Simulation summary

Ni6 Pr3 Si2 in Im-3m, cubic; DFT (r2SCAN); plasma frequency: 1.37 eV; rms Fermi velocity: 1.86 ×10⁵ m/s; resistivity times mean free path: 56.3 ×10⁻¹⁶ Ω m²